With DFT-r2SCAN, we obtain for cubic Cs3FS (space group Pm-3m, no. 221) a unit cell volume (5 atoms) of 180.5 Å³ and a volume per atom of 36.11 Å³.
With vdW-DF-cx, we obtain for monoclinic Bi2O4Pb (space group C2, no. 5) a unit cell volume (56 atoms) of 975.0 Å³.